First-principles data

YRh2Ge2 (I4/mmm)
functional: DFT (r2SCAN)
ε′(633 nm): -0.62
imaginary permittivity ε″ at 633 nm: 16

RuGa on Ge(110)
functional: r2SCAN with HSE06 band edges
remark: this method failed its lab check
n-type Schottky barrier: 0.58 eV
p-type Schottky barrier: 0.07 eV